DFT results

With GGA-PBEsol, we obtain for half-Heusler RhTiSb (F4̄3m) an average electron effective mass of 0.62 m₀.